At the r²SCAN+rVV10 level, Sb2Se3(100) [Pnma] on NaInS2(10-14) [R-3m] shows an ideal work of separation (W_sep) of 0.30 J m⁻², a minimum interfacial distance of 2.85 Å and an interface dipole Δ of -0.07 eV.
At the r²SCAN+rVV10 level, Ir substituting for Co in TaCoAl5 in P4/mmm (1 in 4) shows a density of states N(E) averaged over approximately E_F ± 0.4 eV of 0.433 states/eV per atom.
According to r2SCAN, MgWO4·H2O in C2/c, #15 has a self-trapping energy of the electron polaron of 1.22 eV, an electron polaron level below the CBM of 2.77 eV and a W-site electron polaron level below the conduction band edge of 2.77 eV.
At the r²SCAN+rVV10 level, Pm-3m TmAu(110) on Fm-3m CrN(100) (remark: this method failed a lab check: work of separation) shows an ideal work of separation (W_sep) of 2.22 J m⁻².
At the r2SCAN level, UCuNaSe3 in Cmcm, #63 shows a c-axis hole effective mass of 1.8 mₑ, an a-axis hole effective mass of 5.2 mₑ and a hole mass along the b-axis of 15 mₑ.
At the r2SCAN level, YMg5Ir in Cmcm shows a ⟨q_Bader⟩(Y) of 1.55 e, a ⟨q_Bader⟩(Mg) of 0.58 e and a ⟨q_Bader⟩(Ir) of -4.46 e.
At the r2SCAN level, Ni2Co3 in R-3m, #166 shows a ρλ product along the least favorable axis of 10.2 ×10⁻¹⁶ Ω m² and a transport spin polarisation of 50 %.
According to r²SCAN + SOC, electrons in CdGeAsP in I212121 (remark: The undoped crystal's own electrons and holes change the coefficient by 10 μV/K or more up to 10¹⁸ per cm³ at 900 K, and the second set's often at heavier doping and lower temperature too. Those values hang on the gap, and on giving electrons and holes the same relaxation time. r2SCAN usually makes a gap too narrow. HSE06 gives these bands a gap of 1.07 eV) has a max. power factor/τ (Seebeck magnitude ≥ 100 μV/K, T = 300 K) of 0.92 ×10¹⁰ W/(m K² s).
At the HISS level, InRh2Zn in Fm-3m, #225 shows a density of states N(E) averaged over approximately E_F ± 0.2 eV of 0.236 states/eV per atom.
According to HSE06, Al6ScBN8 in P3m1, #156 has a calculated bandgap energy of 3.92 eV.
At the HSE06 level, the C_Si–Ge_Si complex in β-Si3N4 in P63/m, #176 shows a binding energy of the complex (positive means attraction) for p-type limit, E_F = E_v of 0.27 eV, a binding energy of the complex (positive means attraction) for E_F = E_v + E_g/2 of 0.15 eV and a binding energy of the complex (positive means attraction) for neutral pair from neutral constituents of 0.15 eV.
According to r2SCAN, YScPd in Pnma has an optical reflectivity R at 450 nm of 42 %, an optical reflectivity R at 550 nm of 48 %, an optical reflectivity R at 633 nm of 53 % and an optical reflectivity R at 650 nm of 54 %.
At the HSE06 level, FeLi2KO3 in Cmcm, #63 shows a calculated min. direct gap of 4.52 eV.
According to r2SCAN, Al3NiLuLa2Ge2 in Amm2, #38 (+2% [010] uniaxial strain) has a V/N of 21.1 Å^3/atom.
At the r2SCAN level, CaHf4S8 in R-3m shows a perceptual lightness L* of 50, a CIELAB a* of 1, a CIE 1976 b* coordinate of -20 and a C*_ab of 20.
At the HSE06 level, AuLaO2 in P63/mmc, #194 shows a calculated min. direct gap of 3.84 eV, a calculated E_g^SOC of 3.46 eV and a calculated lowest direct energy gap with spin–orbit effects of 3.48 eV.
According to r2SCAN, Ba2Al2Te5 in C2/c has a D_calc of 4.69 g/cm³, an energy relative to competing phases of 64 meV atom⁻¹ and a cohesive energy E_c of 3.76 eV/atom.
According to r2SCAN, Cs3AcAs2O8 in P-3m1, #164 has an electron band mass of 0.42 mₑ.
At the r2SCAN level, the (010) surface of CdCr2S3 in Cc shows a surface energy γ of 0.51 J m⁻².
At the r2SCAN level, KCs2 in P42/mnm, #136 shows a modulus of rigidity of 1 GPa and a Young's modulus E of 3 GPa.
At the rMS-RPBEl level, SnSe in P3m1, #156 shows a density of states N(E) averaged over approximately E_F ± 0.2 eV of 0.051 states/eV per atom.
At the r²SCAN+D3(BJ) level, C3H9ClSn in P21/m, #11 shows a V/N of 11.6 Å^3/atom.
According to r²SCAN+U, Ba3NiO4 in R-3 has a D_calc of 5.99 g/cm³ and an energy relative to competing phases of 30 meV atom⁻¹.
At the r²SCAN+rVV10 level, ordered Sr0.75Ca0.25I0.5Br1.5 in C2/m, #12 shows a ⟨q_Bader⟩(Sr) of 1.58 e, a ⟨q_Bader⟩(Ca) of 1.58 e, a ⟨q_Bader⟩(I) of -0.76 e and a ⟨q_Bader⟩(Br) of -0.80 e.